Mg5CaSb4 [P-3m1, no. 164], temperature: 900, bands: hse06; Boltzmann transport with scattering in proportion to the density of states (r2SCAN's bands fitted to HSE06's, with spin-orbit coupling); undoped Seebeck coefficient at 900 K (scattering rate proportional to the DOS) 155 μV/K